Computed values

r²SCAN gives trigonal copper germanium sulphide in P31m an average volume per atom of 18.5 Å3/atom.
r²SCAN gives LaS2 in Pnma an optical permittivity ε_opt of 7.47, an ε_ion of 10.8, a refractive index n of 2.73, an optical birefringence of 0.240, a below-gap reflectance of 0.215 and an optical polarizability of 11.4 Å³ per formula unit.
HSE06 + spin-orbit coupling gives holes in GaAlF6 in R-3 (remark: The holes are so heavy that they may hop rather than move in bands, which the calculation assumes) a Seebeck coefficient at 900 K and a carrier concentration of 1e+18 cm⁻³ of 927 μV/K, a Seebeck coefficient at 900 K and a carrier concentration of 1e+19 cm⁻³ of 728 μV/K, a Seebeck coefficient at 900 K and a carrier concentration of 1e+20 cm⁻³ of 530 μV/K and a Seebeck coefficient at 900 K and a carrier concentration of 1e+21 cm⁻³ of 331 μV/K.
r²SCAN gives YMg9Pd2 in I41/amd a width of the hyperbolic region of 0.00 eV and an absorptive part ε_2 of the interband dielectric function averaged from 800 to 2500 nm of 43.
r²SCAN+rVV10 gives rhombohedral K₄HgSb₂ in R3̄m (temperature: 300 K) a κ_ph of 0.90 W m-1 K-1, a κ_L (isotopically pure) of 0.90 W m-1 K-1, a lattice thermal conductivity at a grain size of 100 nm of 0.69 W m-1 K-1, a phonon thermal diffusivity D_ph of 0.95 mm²/s, a heat capacity at constant volume (C_v) of 0.94 MJ/(m³ K) and an anharmonic phonon linewidth as a percentage of phonon frequency (weighted by heat capacity) of 3.7.
r²SCAN gives VMo2O6 in P42/mnm a crystallographic density D_x of 5.89 g cm⁻³, an energy above the convex hull of competing phases of 29 meV atom⁻¹, an energy of cohesion of 5.93 eV atom⁻¹ and a density of states at the Fermi energy of 0.31 per eV per atom.
r²SCAN gives Ti2RhPtGa2 in P-6m2 a crystallographic density D_x of 9.86 g cm⁻³.
r²SCAN gives orthorhombic lithium superoxide (temperature: 300 K) a wavenumber below which modes carry 50% of the heat in a polycrystal with 100 nm grains of 136 1/cm and a wavenumber below which modes carry 90% of the heat in a polycrystal with 100 nm grains of 295 1/cm.
r²SCAN predicts that monoclinic MgCu₃Al₉ in C2/m has a Fermi-level DOS projected onto Cu 3d orbitals (per eV per Cu atom) of 0.098 and a Fermi-level DOS projected onto Al 3p orbitals (per eV per Al atom) of 0.22.
r²SCAN gives La3Pt4Ga7 in C2/m (remark: metallic, and in good metals electrons carry most of the heat) a Pugh ratio (K/G) of 3.23, a longitudinal speed of sound of 3.76 km/s, a shear wave velocity of 1.76 km/s, a mean acoustic wave velocity of 1.98 km/s, a T_D of 219 K and an amorphous limit of the lattice thermal conductivity of 0.56 W m-1 K-1.
r²SCAN+rVV10 predicts that tetragonal Ta₄Fe₄Si₇ in I4/mmm has a net magnetic moment μ of 0.00 μB per atom.
r²SCAN predicts that B2 OsAl (remark: metallic, and in good metals electrons carry most of the heat) has a Pugh ratio (K/G) of 1.93, a longitudinal speed of sound of 5.69 km/s, a shear wave velocity of 3.15 km/s, a mean acoustic wave velocity of 3.51 km/s, a T_D of 439 K and an amorphous limit of the lattice thermal conductivity of 1.2 W m-1 K-1.
r²SCAN gives monoclinic CaTi₂O₅ in C2 a crystallographic density D_x of 3.77 g cm⁻³.
PBEsol+DMFT predicts that a neutral Al vacancy (12-fold site) in tetragonal TiIrAl₅ in P4/mmm (28-atom host supercell) has a largest local d moment surviving at long times in the paramagnet of 0.203 μB and a maximum equal-time d-shell moment of 1.671 μB.
r²SCAN gives HfV2O7 in Pa-3 a mean net atomic charge of Hf from Bader analysis of 2.81 e, a mean net atomic charge of V from Bader analysis of 2.33 e and a mean net atomic charge of O from Bader analysis of -1.07 e.
r²SCAN predicts that monoclinic La₆Rh₃Pd in P2₁/m has a Fermi-level DOS projected onto La 5d orbitals (per eV per La atom) of 0.84, a Fermi-level DOS projected onto La 4f orbitals (per eV per La atom) of 0.078, a Fermi-level DOS projected onto Rh 4d orbitals (per eV per Rh atom) of 0.13 and a Fermi-level DOS projected onto Pd 4d orbitals (per eV per Pd atom) of 0.10.
r²SCAN+rVV10 gives triclinic C₂₈H₃₆N₁₂ in P1̄ an average volume per atom of 8.8 Å3/atom.
PBEsol gives Sc2S3 in Pnma a heat of formation of -1.92 eV atom⁻¹. As measured, Sc2S3 (Fddd) has a formation enthalpy of -1171.5 kJ/mol, or -2.4284 eV/atom (298 K).
r²SCAN gives La3RuAl3Si2 in P-62m a bulk elastic modulus of 78 GPa.
r²SCAN+U shifted to the HSE06 gap predicts that Mn2GaCr3O8 in R-3m has an ordinary-ray index of refraction at a wavelength of 589 nm of 2.12 and a refractive index for 589 nm light polarised parallel to the c-axis of 2.11.
HSE06 gives triclinic CoFeP₂O₇ in P1 a largest sphere-integrated Fe moment magnitude of 3.46 μB and a largest sphere-integrated Co moment magnitude of 2.62 μB.
r²SCAN gives orthorhombic lithium indium disulfide a size of the In NMR quadrupolar coupling C_Q of 13.8 MHz and a frequency of the uppermost In NQR line of 2.15 MHz.
r²SCAN gives V2AuSn in I4/mmm a log-log slope of magnetic moment versus volume of 1.28 and a hydrostatic bulk modulus of 126 GPa.
r²SCAN + spin-orbit coupling gives valence-band holes in orthorhombic dirhodium trioxide in Pbcn (remark: The undoped crystal's own electrons and holes change the coefficient by 10 μV/K or more up to 10¹⁸ per cm³ at 600 K and up to 10¹⁹ at 900 K, and the second set's often at heavier doping and lower temperature too. Those values, of which some even have their sign reversed, hang on the gap, and on giving electrons and holes the same relaxation time. r2SCAN usually makes a gap too narrow. HSE06 gives these bands a gap of 2.53 eV) a Seebeck coefficient at 600 K and a carrier concentration of 1e+18 cm⁻³ of 807 μV/K, a Seebeck coefficient at 600 K and a carrier concentration of 1e+19 cm⁻³ of 622 μV/K, a Seebeck coefficient at 600 K and a carrier concentration of 1e+20 cm⁻³ of 424 μV/K and a Seebeck coefficient at 600 K and a carrier concentration of 1e+21 cm⁻³ of 232 μV/K.